Calculated properties

Ca₅MgSTe₅ [Cm, No. 8] by DFT-PBEsol → volume of the unit cell 693.7 Å³, number of formula units Z 2
Co₂MnSn [Fm-3m, No. 225] by r²SCAN+rVV10 → volume of the unit cell (Z = 4) 208.5 Å³
FMgNZn [P3m1, No. 156] by SevenNet-0 (machine-learned potential) → volume of the unit cell (Z = 1) 56.39 Å³
InCuO [Cmme] by DFT-PBEsol → volume of the unit cell (Z = 4) 204.3 Å³, volume per atom 17.03 Å³
rock salt CV by PET-OMat-S (machine-learned potential) → volume of the unit cell (8 atoms) 72.05 Å³
Ba₄CuNaO₆ [C2/m, No. 12] by MACE-MPA-0 (machine-learned potential) → volume of the unit cell (24 atoms) 439.6 Å³, volume per atom 18.32 Å³
AlBN₄Sc₂ [P-6m2, No. 187] by DFT-PBEsol → volume of the unit cell (8 atoms) 88.08 Å³
ILaS₄Ti₂ [P4/mmm, No. 123] by DFT-PBE → volume of the unit cell (8 atoms) 214.7 Å³, volume per atom 26.84 Å³
N₆Ta₃Ti₂W [P3, No. 143] by DFT-PBE → volume of the unit cell (12 atoms) 133.4 Å³
BaLi₂Se₄Ti [Fddd, No. 70] by DFT-PBE → volume of the unit cell (Z = 8) 1743 Å³
AgCu₂In₄ [Fmm2, No. 42] by DFT-PBEsol → volume of the unit cell 541.1 Å³, number of atoms in the cell 28
Li2MnO2 [P-3m1] by SevenNet-l3i5 (machine-learned potential) → volume of the unit cell 48.05 Å³, number of atoms in the cell 5
Ge₂La [P6/mmm, No. 191] by DFT (LDA) → volume of the unit cell 68.03 Å³, number of atoms in the cell 3
AlBi₂FeO₆ [R3, No. 146] by DFT-PBE → volume of the unit cell (hexagonal axes) 368.4 Å³, number of atoms in the cell 30
Ag₂LiSe₄Ta [I-4, No. 82] by DFT-PBEsol → volume of the unit cell (Z = 2) 402.5 Å³, volume per atom 25.15 Å³
Al₅SiSr₅ [P-6m2, No. 187] by DFT-r2SCAN → volume of the unit cell 306.6 Å³, number of atoms in the cell 11
Fe₂O₇P₂ [C2/m, No. 12] by MACE-MPA-0 (machine-learned potential) (remark: doubtful: it relaxed to a cell whose proportions differ from the given one's by over 8%) → volume of the unit cell (22 atoms) 253.5 Å³
CsCl-type BrCs by PBE+D3(BJ) → volume of the unit cell (2 atoms) 79.56 Å³
GaLi₃Rb₂S₄ [Ibam, No. 72] by DFT-r2SCAN → volume of the unit cell (Z = 4) 888.4 Å³, volume per atom 22.21 Å³
AlBiIn₄P₄ [Imm2, No. 44] by PET-OMat-S (machine-learned potential) → volume of the unit cell (Z = 2) 549.3 Å³
CoCuLa₃ [P-1, No. 2] by DFT-r2SCAN → volume of the unit cell 271.9 Å³, number of formula units Z 2
Cl₃Sb₃Sr₂Zr₂ [Amm2, No. 38] by PET-OMat-S (machine-learned potential) → volume of the unit cell (20 atoms) 622.1 Å³, volume per atom 31.11 Å³
InClF2 [Cmcm] by r²SCAN+rVV10 → volume of the unit cell 332.2 Å³, number of formula units Z 4
CSi₄ [I4₁/amd, No. 141] by PET-MAD-S 1.6 (machine-learned potential) → volume of the unit cell 312.6 Å³, number of atoms in the cell 20, volume per atom 15.63 Å³
Cl₄CuGa [P-42c, No. 112] by r²SCAN+U+rVV10 → volume of the unit cell 285.2 Å³, number of formula units Z 2
As₂FeNd₂ [Ibam, No. 72] by DFT-PBE → volume of the unit cell 470.0 Å³, number of formula units Z 4
L12 TaCo3 [Pm-3m] by MACE-MPA-0 (machine-learned potential) → volume of the unit cell 48.78 Å³, number of formula units Z 1
RbBe2CN3 [Pmma] by r²SCAN+rVV10 → volume of the unit cell 192.5 Å³, number of atoms in the cell 14
KAsF6 [R-3] by DFT-HSE06 → volume of the unit cell (hexagonal axes, 24 atoms) 451.4 Å³, volume per atom 18.81 Å³
N₃Ti₂Y [I4/mmm, No. 139] by DFT-r2SCAN → volume of the unit cell 135.6 Å³, number of formula units Z 2, volume per atom 11.30 Å³
C₃Ti₂W₂ [C2/m, No. 12] by DFT-r2SCAN → volume of the unit cell (Z = 2) 157.4 Å³
Sn3S5Se [Cm] by PBE+D3(BJ) → volume of the unit cell 415.4 Å³, number of atoms in the cell 18, volume per atom 23.08 Å³